{"formula": "YOCl", "sg": "No. 166", "case": "orbitals: Cl O Y", "xc": "r2SCAN+D4", "computed excess of a free layer's least direct gap over its band gap [eV]": 0.34, "depth of a free layer's highest filled level below the vacuum's [eV]": 8.32, "step in the vacuum level across a free layer [eV]": 0.00, "computed excess of a free layer's band gap over the crystal's [eV]": 0.09, "net moment of a free layer [μB per nm²]": 0}
{"formula": "MoSeS", "sg": "P3m1", "xc": "r2SCAN+D4", "computed excess of a free layer's least direct gap over its band gap [eV]": 0.05, "depth of a free layer's highest filled level below the vacuum's [eV]": 5.83, "step in the vacuum level across a free layer [eV]": 0.75, "computed excess of a free layer's band gap over the crystal's [eV]": 1.39, "net moment of a free layer [μB per nm²]": 0}